Simulation summary

[r²SCAN] ZnSO₄ (F4̄3m, no. 216): powder d = 0.04 pm/V, largest d with pump and harmonic polarised alike = 0.06 pm/V, refractive index = 1.412, Miller ratio = 0.045 pm/V [observed: ZnSO4 (Pnma): refractive index = 1.658 (298 K)]
[r²SCAN] AsOF (Cc, no. 9): powder d = 0.95 pm/V, largest d with pump and harmonic polarised alike = 1.87 pm/V, Miller ratio = 0.126 pm/V
[r²SCAN] Be₂(BO₃)(OH)·H₂O (P1, no. 1): powder d = 0.65 pm/V, largest d with pump and harmonic polarised alike = 1.33 pm/V, Miller ratio = 0.227 pm/V
[r²SCAN] Rb2Se3 (Cmc21): powder d = 167 pm/V, largest d with pump and harmonic polarised alike = 277 pm/V, Miller ratio = 2.463 pm/V
[r²SCAN] NbSeO₅ (P1, no. 1): powder d = 7.32 pm/V, largest d with pump and harmonic polarised alike = 15.6 pm/V, Miller ratio = 0.228 pm/V
[r²SCAN] CsGeI₃ (R3m, no. 160): powder d = 111 pm/V, largest d with pump and harmonic polarised alike = 157 pm/V, Miller ratio = 0.565 pm/V
[r²SCAN] Pb₄ZrTi₃O₁₂ (lead zirconium titanium oxide) (I4mm, no. 107): powder d = 15.3 pm/V, largest d with pump and harmonic polarised alike = 18.0 pm/V, Miller ratio = 0.128 pm/V
[r²SCAN] Mg₂GeSiN₄ (Pmn2₁, no. 31): powder d = 0.89 pm/V, largest d with pump and harmonic polarised alike = 1.40 pm/V, Miller ratio = 0.023 pm/V
[r²SCAN] BeSiP2 (I-42d): powder d = 16.9 pm/V, largest d with pump and harmonic polarised alike = 23.2 pm/V, Miller ratio = 0.037 pm/V
[r²SCAN] Sr₂Sn₃O₈ (strontium tin oxide) (P6₃mc, no. 186): powder d = 0.74 pm/V, largest d with pump and harmonic polarised alike = 1.77 pm/V, Miller ratio = 0.053 pm/V
[r²SCAN] Sc₂VO₄(AsO₄) (I4̄m2, no. 119): powder d = 1.07 pm/V, largest d with pump and harmonic polarised alike = 1.46 pm/V, Miller ratio = 0.031 pm/V
[r²SCAN] hexagonal TbInO₃ (P6₃cm, no. 185): powder d = 0.75 pm/V, largest d with pump and harmonic polarised alike = 0.83 pm/V, Miller ratio = 0.025 pm/V
[r²SCAN] GaPSeS₃ (P1, no. 1): powder d = 22.4 pm/V, largest d with pump and harmonic polarised alike = 37.0 pm/V, Miller ratio = 0.252 pm/V
[r²SCAN] Sr₃La₄O₉ (strontium lanthanum oxide) (R3, no. 146): powder d = 2.21 pm/V, largest d with pump and harmonic polarised alike = 3.17 pm/V, Miller ratio = 0.102 pm/V
[r²SCAN] 4H-ZnSe: powder d = 13.1 pm/V, largest d with pump and harmonic polarised alike = 25.4 pm/V, Miller ratio = 0.085 pm/V
[r²SCAN] CaCO₃ (P321, no. 150): powder d = 0.65 pm/V, largest d with pump and harmonic polarised alike = 0.94 pm/V, Miller ratio = 0.154 pm/V